{"compound": "tetragonal lithium metaborate", "system": "O vacancy (V_O)", "method": "r2SCAN with HSE06 band edges", "remark": "further charges may be stable", "ε(2+/0) − Ev [eV]": 4.28, "Ec − ε(2+/0) [eV]": 4.93}
{"compound": "NaCa2Si3O8(OH)", "space_group": "P-1", "system": "interstitial Si", "method": "hybrid DFT (HSE06)", "ε(4+/2+) − Ev [eV]": 3.04, "Ec − ε(4+/2+) [eV]": 3.72, "ε(2+/+) − Ev [eV]": 4.65, "Ec − ε(2+/+) [eV]": 2.11, "ε(+/0) − Ev [eV]": 4.68, "Ec − ε(+/0) [eV]": 2.08}